r2SCAN gives Y2RhZn in P21/m a reflectance (450 nm) of 48 %, a reflectance (550 nm) of 48 %, a reflectance (633 nm) of 55 % and a reflectance (650 nm) of 56 %.
r2SCAN predicts that Pt₁₂Al₃Sb in P4/mmm, no. 123 has a reflectance (450 nm) of 61 %, a reflectance (550 nm) of 61 %, a reflectance (633 nm) of 62 % and a reflectance (650 nm) of 62 %.